formula	space group	case	functional	result
Nb6CuAsP	P-6	+2.4% biaxial strain parallel to (0001)	LDA	computed band gap 0.0 eV
Na3Ti2Si2O8(PO4)	Cc	-	r²SCAN+rVV10	shear modulus 60 GPa; Young's modulus 153 GPa